Crystal & Symmetry & Theory & Result \\
\hline
(NH$_4$)$_2$S & Fm-3m & r2SCAN+rVV10 & VB1–VB2 splitting 0.00 eV \\
BaCa(SeO$_4$)$_2$ & R-3 & r2SCAN shifted to the HSE06 gap & long-wavelength index of refraction 1.72; clamped-ion dielectric permittivity ε(∞) 2.95; index of refraction at 589 nm 1.74; zero-frequency electronic birefringence Δn(0) 0.022; birefringence at 589 nm 0.023; Abbe number 57 \\
Ga$_2$ScAsS$_3$ & Cm & SevenNet-0 (machine-learned potential) & lowest optical-branch frequency at the BZ center (negative for an imaginary mode) 46.50 cm-1 \\
Cs$_2$HgO$_2$ & I4/mmm & r2SCAN+rVV10 and r2SCAN & Fröhlich α (electrons) 4.40; e⁻ polaron binding energy 114 meV; effective mass of the electron polaron 2.9 mₑ; Fröhlich coupling constant α for holes 6.52; mean longitudinal optical phonon energy 25 meV \\
Mg2CrSbO6 & P21/m & r2SCAN+U & b-axis hole mass m$_h$,b 1.6 mₑ; effective mass of holes at 2° to the c-axis 7.9 mₑ; hole effective mass m$_h$* at 2° from the (100) normal 24 mₑ \\
TiV$_4$Al & Cmmm & DFT-r2SCAN & B$_0$ 127 GPa \\
RbNiScF$_6$ & Imma & r2SCAN+U shifted to the HSE06 gap & refractive index at 589 nm for light polarized along a 1.47; refractive index along the b axis at 589 nm 1.45; refractive index n$_c$ at 589 nm 1.46 \\
NiSi$_2$(111)/ML Sb$_2$Te$_3$ & - & r2SCAN+rVV10 & W$_{ad}$ (unrelaxed) 0.535 J m⁻²; interlayer distance 2.673 Å; work function Φ of the contact 4.609 eV; sheet-induced vacuum level shift -0.250 eV \\